Calculated properties

Compound	Space group	Theory	Calculated G0W0+BSE optical gap [eV]	Lowest zero-momentum exciton energy EX (G0W0/BSE) [eV]	Calculated exciton binding energy Eb accounted for in the optical band gap [eV]
Sn5W8O22	P63/m	G0W0 with the Bethe-Salpeter equation (from r2SCAN)	2.25	2.31	0.32